DFT results

[r²SCAN] TiO(SO4) in C2/c: unit cell volume = 673.1 Å³, number of atoms in the cell = 56
[vdW-DF2] β-lithium nitride in P6_3/mmc: conventional cell volume (Z = 2) = 73.65 Å³
[r²SCAN] BaAlInO4 in P63: volume of the conventional unit cell = 235.9 Å³, number of atoms in the cell = 14
[HSEsol] Lu2Cu2S5 in P4_2/m: unit cell volume (18 atoms) = 341.5 Å³
[r²SCAN+rVV10] Ti4Te5 in C2/c: volume of the unit cell (Z = 8) = 1760 Å³
[r²SCAN+U] CsLiPuCl5 in C2/c: unit cell volume (32 atoms) = 1082 Å³
[HSE06] Co2PdPtMn8 in C2/m (remark: doubtful: the cell isn't fully relaxed): volume of the unit cell = 386.3 Å³, number of atoms in the cell = 24
[r²SCAN+D4] CuHgSCl in Pmma: unit-cell volume = 356.5 Å³, number of formula units Z = 4
[r²SCAN-L] orthorhombic ZnSiN2 in Pna21: cell volume V = 165.1 Å³, number of atoms in the cell = 16
[RPBE] ZnCSe3 in R-3c: volume of the conventional unit cell (hexagonal axes) = 682.9 Å³, number of formula units Z = 6, volume per atom = 22.76 Å³
[GGA-PBEsol] CdCuO2 in P4/mmm: unit cell volume = 45.32 Å³, number of atoms in the cell = 4, volume per atom = 11.33 Å³
[HISS+SOC] BaSrZnCd3Al2Si2 in P1: unit-cell volume = 230.4 Å³, number of formula units Z = 1
[GGA-PBEsol] Zn6SeS5 in P-62m: unit cell volume (Z = 1) = 197.2 Å³
[HSE06] SrPbGe2O6 in Fm-3m: volume of the unit cell = 445.1 Å³, number of atoms in the cell = 40
[GFN1-xTB (tight binding)] copper (Cu) in I4/mmm: cell volume = 28.27 Å³, number of atoms in the cell = 2
[SevenNet-l3i5 (machine-learned potential)] LaIrBiO6 in P-31c: unit cell volume (18 atoms) = 274.4 Å³, volume per atom = 15.25 Å³
[r²SCAN] CrPdFe2Ni2 in Imm2 (remark: not the ground state; doubtful: two programs disagree under PBEsol): unit-cell volume = 153.5 Å³, number of formula units Z = 2
[r²SCAN] Hf3Rh6Zn2Ga in Immm: unit cell volume (24 atoms) = 363.6 Å³
[GGA-PBE] Co2AlBi in P2_1: conventional cell volume = 121.3 Å³, number of formula units Z = 2
[GGA-PBE] CuGaSi in F-43m: unit cell volume = 198.8 Å³, number of formula units Z = 4
[GGA-PBE] HfFeIn in P21/m: unit cell volume = 216.7 Å³, number of formula units Z = 4, volume per atom = 18.06 Å³
[vdW-DF3-opt2] TaCr in Pm-3m: volume of the conventional unit cell = 29.03 Å³, number of atoms in the cell = 2, volume per atom = 14.52 Å³
[r²SCAN] zirconium dioxide (ZrO2) in P4_2/nmc: volume of the unit cell (Z = 2) = 67.85 Å³, volume per atom = 11.31 Å³
[r²SCAN+rVV10] W3MoSe8 in P-6m2: conventional cell volume = 247.9 Å³, number of formula units Z = 1, volume per atom = 20.66 Å³